r2SCANh predicts that ZnInSnN3 [Cm, monoclinic] has a net magnetic moment of 0.00 μB/formula unit.
DFT (r2SCAN) predicts that Mn2GaAl [P4/mmm, tetragonal] has a magnetic moment of 0.00 μB/formula unit.
DFT (r2SCAN) gives NiPt2O6 [P-31m] a net magnetic moment per f.u. of 4.00 μ_B.
DFT (r2SCAN) gives FePtNi2 [Pmmm, orthorhombic] (remark: another spin order may be lower) a total magnetic moment per formula unit of 4.87 μB.
PBEsol+D3(BJ) gives Sr2ZnCuO4 [Amm2] (remark: another spin order may be lower) a magnetic moment of 0.99 μB per formula unit.
r2SCAN+rVV10 predicts that Th2ZnP2O2 [P-4m2] has a net magnetic moment per f.u. of 0.00 μ_B.
r2SCAN+rVV10 predicts that TiMoCo2Ge2 [Pmn21, orthorhombic] (remark: the magnetic order is undecided) has a total magnetic moment of 0.00 μB per formula unit.
r2SCAN+D4 predicts that As2Te3 [P63, hexagonal] has a net magnetic moment of 0.00 μB/formula unit.